DFT results

Task: estimate the DFT (r2SCAN) result for the 119Sn Mössbauer spectrum of Sc2Rh3Sn [P-3m1].
Answer: isomer shift against CaSnO3 or SnO2 (Sn) 1.33 mm/s, quadrupole splitting (Sn) 0.39 mm/s, field gradient Vzz (Sn) -4.75 ×10²¹ V/m² and field gradient's asymmetry (Sn) 0.00